Simulation summary

| Crystal | Symmetry | System | Method | Remark | RPBE activation energy for H₂ dissociation from the gas phase [eV] | Activation barrier Ea for H₂(ads) dissociation calculated with the RPBE functional [eV] | ETS for H₂ dissociation in RPBE [eV] | RPBE dissociative adsorption energy of H₂ (adjacent fragments) [eV] |
|---|---|---|---|---|---|---|---|---|
| MoMn2B4 | Immm | (112) surface | RPBE | on (112), nearest to B and Mo | 0.11 | 0.28 | 0.11 | -0.14 |